compound & space group & method & result \\
\hline
Y2Se2Te & P-3m1, no. 164 & DFT-HSE06 & unit cell volume 143.8 Å³; number of formula units Z 1 \\
CsGaCl3 & Fm-3m & SevenNet-0 (machine-learned potential) & unit cell volume (Z = 8) 1191 Å³; volume per atom 29.78 Å³ \\